formula; symmetry; functional; plasma frequency [eV]; rms Fermi velocity [×10⁵ m/s]; resistivity times mean free path [×10⁻¹⁶ Ω m²]; lowest plasma frequency [eV]; highest plasma frequency [eV]; resistivity times mean free path along best axis [×10⁻¹⁶ Ω m²]
BaLa2Zn6; P6/mmm; r2SCAN; 3.48; 3.49; 16.1; 3.22; 3.95; 12.1
La6IrPd5; Immm; r2SCAN; 4.37; 5.03; 13.8; 4.04; 4.61; 12.5
LaPt2Cu; R-3m; r2SCAN; 3.01; 3.99; 22.8; 2.48; 3.85; 14.9
La3ScSi2; Immm; r2SCAN; 2.22; 2.68; 29.1; 1.76; 2.68; 21.8